Computed values

r2SCAN, harmonic gives Pb2Sc4HfO12 (P1) a r2SCAN ratio of the top to the bottom of the first phonon gap (1 if gapless) of 1, a ZPVE (r²SCAN) of 63.8 meV/atom and a S$_{vib}$(298 K, r2SCAN) of 374 J/(mol K).